At the r2SCAN+rVV10 level, Y6Se2S3 (C2/m) shows a bulk elastic modulus of 84 GPa. According to r²SCAN, monoclinic BaCu(TeO3)2 (C2/c) has an energy above the hull (EAH) of 21 meV per atom, a crystal binding energy relative to isolated atoms of 4.27 eV/atom, a calculated density of 5.14 g/cc and a heat of formation with spin-orbit effects included of -1.513 eV/atom. According to r²SCAN, Ca2BiVO6 (Cmc21) has a high-frequency dielectric constant of 3.85, an ionic contribution to the dielectric constant of 8.43, a refractive index of 1.96, a birefringence of 0.165, a reflectance R (hν < Eg) of 0.106 and an electronic polarisability of 17.1 Å³ per formula unit. At the HSE06+BSE level, hexagonal Xe (P63/mmc) shows an Eb (lowest direct exciton) of 1.553 eV, a lowest bright exciton energy of 5.830 eV and a n(589 nm) with excitonic effects of 1.602. As measured, Xe (solid, Fm-3m) has an exciton binding energy of 1 eV (Γ(3/2) exciton series, VUV absorption exciton series) and a refractive index of 1.443 (at 546.1 nm, solid at the triple point).